DFT results

LiHF2 in R-3m by DFT-PBEsol → unit cell volume (hexagonal axes) 100.9 Å³, number of atoms in the cell 12, volume per atom 8.405 Å³
GaAlN2 in R3m by rSCAN → unit cell volume (hexagonal axes) 132.7 Å³, number of formula units Z 3
Bi2CaTe4 in R-3m, no. 166 by rev-vdW-DF2 → unit cell volume (hexagonal axes, Z = 3) 732.7 Å³, volume per atom 34.89 Å³
BaBiPt in Pnma, no. 62 by r2SCAN+rVV10 → unit cell volume (12 atoms) 332.5 Å³
C5MoTi4 in C2/m, no. 12 by DFT-r2SCAN → volume of the unit cell (20 atoms) 202.4 Å³
PdPtSb in F-43m, no. 216 by PET-MAD-S 1.6 (machine-learned potential) → conventional cell volume 238.1 Å³, number of atoms in the cell 12
BaF6FeIn in P3m1, no. 156 by PBE0 → conventional cell volume 139.3 Å³, number of formula units Z 1
Zr3TiO8 in Pmmm by DFT-PBEsol → cell volume V 125.1 Å³, number of formula units Z 1
CaTa2O6 in R32 by DFT-r2SCAN → volume of the unit cell (hexagonal axes, Z = 3) 352.9 Å³, volume per atom 13.07 Å³
Cu3Al5 in C2/m by SevenNet-0 (machine-learned potential) → unit-cell volume (16 atoms) 227.4 Å³
Ti7B3 in C2/m by DFT-r2SCAN → cell volume V (Z = 4) 534.0 Å³
Mg2Si in Fm-3m by MS-PBEl → unit cell volume (Z = 4) 258.6 Å³, volume per atom 21.55 Å³
K4Np3O12Pb in Im-3m, no. 229 by r2SCAN+U → volume of the conventional unit cell (40 atoms) 648.4 Å³, volume per atom 16.21 Å³
CrB-type VB in Cmcm by DFT-PBE → cell volume V 73.04 Å³, number of formula units Z 4, volume per atom 9.131 Å³
NbPSe2Sr in P4/mmm, no. 123 by DFT-PBEsol → unit-cell volume 122.3 Å³, number of formula units Z 1
CMo2NTa2 in Imm2, no. 44 by DFT-PBEsol → unit cell volume (Z = 2) 150.6 Å³, volume per atom 12.55 Å³
B4Ca2Rh3Ru3 in P6/mmm, no. 191 by DFT-r2SCAN → unit cell volume (12 atoms) 156.7 Å³, volume per atom 13.06 Å³
Hf3N5RbTi in R3m, no. 160 by DFT-r2SCAN → volume of the conventional unit cell (hexagonal axes, Z = 3) 384.6 Å³, volume per atom 12.82 Å³
Al2GaP3 in Cc, no. 9 by PET-MAD-S 1.6 (machine-learned potential) → conventional cell volume (Z = 4) 490.4 Å³
Au4Cu2LiZn2 in C2/m, no. 12 by PET-OMAD-S (machine-learned potential) → volume of the conventional unit cell 260.0 Å³, number of atoms in the cell 18
Co2Si2Zr in I4/mmm, no. 139 by DFT-r2SCAN → volume of the unit cell (Z = 2) 132.8 Å³
As2MoNb in Imm2, no. 44 by DFT-PBEsol → cell volume V (Z = 2) 131.6 Å³, volume per atom 16.45 Å³
rock-salt HfC in Fm-3m by DFT-PBE → unit cell volume (Z = 4) 101.1 Å³
Ta3SiTe6 in Pnma by r2SCAN+rVV10 → volume of the conventional unit cell 1042 Å³, number of atoms in the cell 40